Calculated properties

DFT (r2SCAN) gives SmBi2O4I (space group P4/mmm, #123) an electron Frohlich coupling of 1.26, an electron polaron binding of 51 meV, an electron polaron mass of 0.30 m_e and a mean longitudinal polar phonon of 41 meV.